DFT results

[PET-MAD-S 1.6 (machine-learned potential)] trigonal Te (remark: doubtful: it relaxed to a cell whose proportions differ from the given one's by over 8%): volume of the conventional unit cell (3 atoms) = 109.5 Å³, volume per atom = 36.50 Å³
[r2SCAN+rVV10] Y2PdSi (Amm2): volume of the conventional unit cell = 178.8 Å³, number of formula units Z = 2
[GGA-PBEsol] InBN2 (P3m1): volume of the conventional unit cell (Z = 1) = 41.48 Å³, volume per atom = 10.37 Å³
[r²SCAN] Ni2CuIn4 (R-3m): volume of the conventional unit cell (hexagonal axes, Z = 3) = 393.7 Å³
[r²SCAN] Y6C3SeS2 (C2/m): volume of the conventional unit cell = 466.5 Å³, number of formula units Z = 2
[Stillinger-Weber (force field)] CdHg4Se5 (Imm2): volume of the conventional unit cell = 561.1 Å³, number of formula units Z = 2, volume per atom = 28.06 Å³
[r2SCAN+D3(BJ)] Hf3Se5Te (R3): volume of the conventional unit cell (hexagonal axes) = 708.8 Å³, number of atoms in the cell = 27, volume per atom = 26.25 Å³
[r2SCAN+U] Ba3MnNb2O9 (P-3m1): volume of the conventional unit cell (Z = 1) = 211.1 Å³
[r²SCAN] Ta2CAs (R3m): volume of the conventional unit cell (hexagonal axes, 12 atoms) = 169.5 Å³, volume per atom = 14.13 Å³
[r²SCAN] Fe2RuB3 (R32): volume of the conventional unit cell (hexagonal axes, Z = 3) = 157.7 Å³
[r2SCAN+rVV10] C6H16B10 (P-1): volume of the conventional unit cell = 560.0 Å³, number of atoms in the cell = 64, volume per atom = 8.750 Å³
[r2SCAN+rVV10] In3AsS3 (R-3m): volume of the conventional unit cell (hexagonal axes, Z = 6) = 1009 Å³
[GGA-PBEsol] Ga2Al2B3N7 (R3m): volume of the conventional unit cell (hexagonal axes, 42 atoms) = 367.0 Å³
[r²SCAN] Ag5Cu3 (P4/mmm): volume of the conventional unit cell = 121.1 Å³, number of formula units Z = 1
[MS-B86bl] Ba2AuSi (R3m): volume of the conventional unit cell (hexagonal axes) = 475.5 Å³, number of formula units Z = 3, volume per atom = 39.63 Å³
[r²SCAN] Nb5Rh4Ir (P4/mmm): volume of the conventional unit cell (Z = 1) = 156.7 Å³
[GGA-PBE] Ti3Mo3Ga4 (Amm2): volume of the conventional unit cell = 317.9 Å³, number of atoms in the cell = 20
[r²SCAN] KLa2CuTeS3 (Cmcm): volume of the conventional unit cell = 923.5 Å³, number of atoms in the cell = 32
[GGA-PBE] Al2Ga2P3As (Cm): volume of the conventional unit cell (16 atoms) = 346.0 Å³
[LDA] CuPN2 (I-42d): volume of the conventional unit cell = 148.0 Å³, number of formula units Z = 4, volume per atom = 9.251 Å³
[r²SCAN] ZrMn3Pd12 (P4/mmm): volume of the conventional unit cell = 243.3 Å³, number of atoms in the cell = 16, volume per atom = 15.20 Å³
[LDA] Sn3O4 (P2_1/c): volume of the conventional unit cell = 217.9 Å³, number of formula units Z = 2
[r²SCAN] wurtzite BAs (P6_3mc): volume of the conventional unit cell = 54.78 Å³, number of formula units Z = 2, volume per atom = 13.70 Å³
[r2SCAN+rVV10] MgIn2GeN4 (I-4): volume of the conventional unit cell (16 atoms) = 216.3 Å³, volume per atom = 13.52 Å³